Calculated properties

* Na2CsP (Fm-3m): r2SCAN+rVV10 volume of the conventional unit cell 424.3 Å³, number of formula units Z 4
* ZrAs2O6F2 (P-3m1): r2SCAN+D3(BJ) volume of the conventional unit cell 162.8 Å³, number of formula units Z 1, volume per atom 14.80 Å³
* Tl2GeO3 (Cmc21): r2SCAN volume of the conventional unit cell 451.4 Å³, number of formula units Z 4
* face-centered cubic Au: r2SCAN volume of the conventional unit cell 70.29 Å³, number of atoms in the cell 4
* Ag4Ge2Te5S (Cm): MACE-MPA-0 (machine-learned potential) volume of the conventional unit cell 736.2 Å³, number of formula units Z 2, volume per atom 30.67 Å³
* In3BiTe6 (P-31m): r2SCAN+rVV10 volume of the conventional unit cell 730.8 Å³, number of atoms in the cell 20
* HgMg4Se2Te3 (Imm2): r2SCAN volume of the conventional unit cell 618.1 Å³, number of formula units Z 2
* pyrochlore Ta2Sn2O7: B3LYP volume of the conventional unit cell (88 atoms) 1233 Å³